Task: estimate the SevenNet-l3i5+D3(BJ) (machine-learned potential) result for Zn<sub>3</sub>Pb<sub>2</sub>S<sub>4</sub>Se in I-4m2, No. 119.
Answer: unit-cell volume (Z = 2) 505.7 Å³

Task: estimate the r²SCAN result for AgTeO4 in Pca21.
Answer: unit-cell volume 292.8 Å³, number of formula units Z 4 and volume per atom 12.20 Å³

Task: estimate the r²SCAN+rVV10 result for CdIn<sub>2</sub>SnP<sub>4</sub> (cadmium indium tin phosphide) in I-4, No. 82.
Answer: unit-cell volume 405.3 Å³, number of formula units Z 2 and volume per atom 25.33 Å³

Q: What does OFR2 give for TiYB4 in P6/mmm, No. 191?
A: The unit-cell volume is 60.76 Å³ and the number of formula units Z is 1.

Task: estimate the revPBE+D3 result for α-Cs<sub>3</sub>Sb<sub>2</sub>Cl<sub>9</sub> in P321, No. 150.
Answer: unit-cell volume 480.1 Å³, number of formula units Z 1 and volume per atom 34.29 Å³

Q: What does r²SCAN give for ScBC in Pmmm?
A: The unit-cell volume is 53.94 Å³ and the number of formula units Z is 2.

Q: What does LDA give for ordered BiTe<sub>1.5</sub>S<sub>0.5</sub> in P1, No. 1?
A: The unit-cell volume (6 atoms) is 193.8 Å³.

Q: What does PW91 give for matlockite-type BaFCl in P4/nmm, No. 129?
A: The unit-cell volume is 143.5 Å³ and the number of atoms in the cell is 6.

Task: estimate the vdW-DF3-opt1 result for Na<sub>4</sub>TlI<sub>5</sub> (sodium thallium iodide) in Immm, No. 71.
Answer: unit-cell volume (20 atoms) 691.5 Å³ and volume per atom 34.57 Å³

Task: estimate the LDA result for Ti4CrMoNi2 in P4/mmm.
Answer: unit-cell volume (8 atoms) 106.4 Å³

Q: What does PET-OMAD-S (machine-learned potential) give for Ge<sub>9</sub>C in R3m, No. 160?
A: The unit-cell volume (hexagonal axes) is 615.2 Å³ and the number of atoms in the cell is 30.

Task: estimate the r²SCAN+rVV10 result for BeSeO<sub>4</sub> in P3<sub>1</sub>21, No. 152.
Answer: unit-cell volume 204.1 Å³, number of atoms in the cell 18 and volume per atom 11.34 Å³

Q: What does PET-OMat-S (machine-learned potential) give for MgZnHg<sub>2</sub>SeTe<sub>3</sub> in Pm, No. 6?
A: The unit-cell volume is 259.5 Å³ and the number of formula units Z is 1.

Q: What does r²SCAN+U+rVV10 give for FeSeF<sub>7</sub> in C2, No. 5?
A: The unit-cell volume (Z = 16) is 2026 Å³.

Task: estimate the r²SCAN+rVV10 result for IrV<sub>2</sub>O<sub>7</sub> (iridium vanadium oxide) in C2, No. 5.
Answer: unit-cell volume 1971 Å³ and number of atoms in the cell 160

Task: estimate the SevenNet-l3i5 (machine-learned potential) result for Hf4CB3 in Pm-3m.
Answer: unit-cell volume (8 atoms) 109.6 Å³ and volume per atom 13.70 Å³

Task: estimate the GGA-PBE result for TiO2 in P6222.
Answer: unit-cell volume 181.5 Å³ and number of atoms in the cell 9

Q: What does rev-vdW-DF2 give for CdSn<sub>2</sub>O<sub>3</sub> (cadmium tin oxide) in P4/nmm, No. 129?
A: The unit-cell volume is 229.2 Å³, the number of atoms in the cell is 12 and the volume per atom is 19.10 Å³.

Q: What does r²SCAN give for ordered Sc<sub>0.6</sub>In<sub>0.4</sub>N in R-3m, No. 166?
A: The unit-cell volume (hexagonal axes, 30 atoms) is 356.2 Å³ and the volume per atom is 11.87 Å³.

Task: estimate the SevenNet-l3i5 (machine-learned potential) result for GeSi<sub>2</sub> in Imm2, No. 44.
Answer: unit-cell volume (Z = 4) 257.4 Å³

Q: What does MS-B86bl give for PrNiB<sub>2</sub> (praseodymium nickel boride) in Amm2, No. 38 (remark: not the ground state)?
A: The unit-cell volume is 116.9 Å³, the number of atoms in the cell is 8 and the volume per atom is 14.61 Å³.

Task: estimate the GFN1-xTB (tight binding) result for TiMoS<sub>2</sub>Se<sub>2</sub> in P-6m2, No. 187.
Answer: unit-cell volume 111.3 Å³ and number of formula units Z 1

Q: What does GGA-PBEsol give for ZnCdSeTe in R3m?
A: The unit-cell volume (hexagonal axes, 12 atoms) is 336.3 Å³ and the volume per atom is 28.03 Å³.

Task: estimate the r²SCAN+rVV10 result for SiNBr in Pca2<sub>1</sub>, No. 29.
Answer: unit-cell volume (12 atoms) 225.1 Å³